First-principles data

| compound | symmetry | case | functional | result |
|---|---|---|---|---|
| K2Mg2SbAs | P4mm | 121Sb Mössbauer spectrum | r2SCAN+rVV10 | Sb isomer shift relative to InSb 1.35 mm/s; eQV_zz(Sb) -2.41 mm/s; V<sub>zz</sub>(Sb) 5.51 ×10²¹ V/m²; EFG asymmetry parameter η at the Sb site 0.00 |
| YPtSb | F-43m | 121Sb Mössbauer spectrum | DFT (r2SCAN) | Sb isomer shift relative to InSb 1.49 mm/s; eQV_zz(Sb) 0.00 mm/s |
| monoclinic K<sub>3</sub>Sb<sub>2</sub> | C2/c | recoil-free γ-ray resonance absorption by antimony-121 | r2SCAN+rVV10 | Sb isomer shift relative to InSb 0.01 mm/s; eQV_zz(Sb) -11.95 mm/s; V<sub>zz</sub>(Sb) 27.3 ×10²¹ V/m²; EFG asymmetry parameter η at the Sb site 0.22 |
| orthorhombic Ni<sub>6</sub>SnSb | Pmm2 | recoil-free γ-ray resonance absorption by antimony-121 | DFT (r2SCAN) | Sb isomer shift relative to InSb 3.63 mm/s; eQV_zz(Sb) -0.75 mm/s; V<sub>zz</sub>(Sb) 1.71 ×10²¹ V/m²; EFG asymmetry parameter η at the Sb site 0.12 |
| hexagonal Zr<sub>4</sub>C<sub>2</sub>SbP | P-6m2 | recoil-free γ-ray resonance absorption by antimony-121 | DFT (r2SCAN) | Sb isomer shift relative to InSb 0.16 mm/s; eQV_zz(Sb) 10.96 mm/s; V<sub>zz</sub>(Sb) -25.0 ×10²¹ V/m²; EFG asymmetry parameter η at the Sb site 0.00 |